Simulation summary

A 2D sheet of As4P3Br3 (Cm) (1 layer) was studied in PET-MAD-S 1.6+D3(BJ) (machine-learned potential), where its cleavage energy E_cl equals 0.3 J/m^2.